DFT results

tetragonal Pb2HfZrO6 (P4/mmm) by DFT-r2SCAN → unit cell volume 141.9 Å³, number of formula units Z 1, volume per atom 14.19 Å³
tetragonal NiCu (P4/nmm) by DFT-PBEsol → volume of the conventional unit cell 43.27 Å³, number of atoms in the cell 4
AuVS2 (P63/mmc) by DFT-PBE → cell volume 136.2 Å³, number of atoms in the cell 8
Ti6C (P-31m) by MS0 → conventional cell volume 111.2 Å³, number of atoms in the cell 7, volume per atom 15.88 Å³
rhombohedral Al4BP5 (R3m) by DFT-PBEsol → unit-cell volume (hexagonal axes, Z = 3) 561.2 Å³
tetragonal LaLuNb2O8 (I-4) by AM05 → cell volume V 308.0 Å³, number of formula units Z 2
sphalerite (zinc sulphide) by DFT (LDA) → volume of the conventional unit cell 151.7 Å³, number of atoms in the cell 8
orthorhombic Ti2Co7 (Fmmm) by EAM (force field) → volume of the conventional unit cell 452.4 Å³, number of atoms in the cell 36, volume per atom 12.57 Å³
monoclinic SbAlB2P4 (Pm) by PET-OMat-S (machine-learned potential) → cell volume (8 atoms) 135.5 Å³
cubic Pb2AlTaO6 (Fm-3m) by DFT-r2SCAN → unit cell volume 483.2 Å³, number of atoms in the cell 40
AgMgPS4 (Pna21) by r2SCAN+rVV10 → unit cell volume (28 atoms) 602.8 Å³
monoclinic AgHg2LuSe2S2 (Cm) by PET-MAD-S 1.6 (machine-learned potential) → cell volume V (Z = 2) 435.8 Å³
cubic SrTaO3 by r2SCAN+SOC → unit cell volume 65.53 Å³, number of atoms in the cell 5, volume per atom 13.11 Å³
orthorhombic ZrSn2 (Fddd) by DFT-r2SCAN → volume of the unit cell 546.7 Å³, number of atoms in the cell 24, volume per atom 22.78 Å³
orthorhombic MgHg3S2Se2 (Fmm2) by PET-OMAD-S (machine-learned potential) → cell volume 839.8 Å³, number of formula units Z 4
hexagonal cesium iodide (P63/mmc) by DFT-r2SCAN → unit cell volume (4 atoms) 295.3 Å³